DFT results

crystal & symmetry & functional & remark & magnetic moment [μB per formula unit] \\
\hline
LiNdTi2O6 & Pmc2_1 & DFT-PBEsol & 4f moments left out & 0.00 \\